Simulation summary

compound, space group, theory, result
Mg4Sn4Te3SSe4, P1, r²SCAN, volume of the unit cell 422.0 Å³; number of formula units Z 1
FeCo2Se4, C2/m, PET-OMat-S (machine-learned potential), volume of the unit cell 236.4 Å³; number of atoms in the cell 14